Simulation summary

Within BSE on r²SCAN, CuSrSF (#129) is found to have a F K-edge linear dichroism of 1.19 Mb and an energy of the first F K-edge peak below the conduction band minimum (BSE) of -0.3 eV.